Calculated properties

[r2SCAN+U] Na2CoO3 (sodium cobalt oxide) [C2/m]: mean Bader atomic volume of sodium = 7.4 Å3, mean Bader atomic volume of cobalt = 7.1 Å3, mean Bader atomic volume of oxygen = 12.8 Å3
[r²SCAN] CaAgAu2Zn4 [R-3m]: mean Bader atomic volume of calcium = 14.4 Å3, mean Bader atomic volume of silver = 18.3 Å3, mean Bader atomic volume of gold = 26.1 Å3, mean Bader atomic volume of zinc = 15.4 Å3
[r²SCAN] intermetallic Sr12Ag6Al [Im-3]: mean Bader atomic volume of strontium = 27.8 Å3, mean Bader atomic volume of silver = 45.0 Å3, mean Bader atomic volume of aluminum = 77.1 Å3
[r²SCAN] Rh4Zn2SnGe (rhodium zinc tin germanide) [P4/mmm]: mean Bader atomic volume of rhodium = 16.3 Å3, mean Bader atomic volume of zinc = 10.5 Å3, mean Bader atomic volume of tin = 14.9 Å3, mean Bader atomic volume of germanium = 12.4 Å3